Computed values

Q: What does DFT (r2SCAN) give for Zr3Ag5 (P4/mmm)?
A: The reflectance (450 nm) is 60 %, the reflectance (550 nm) is 67 %, the reflectance (633 nm) is 71 % and the reflectance (650 nm) is 70 %.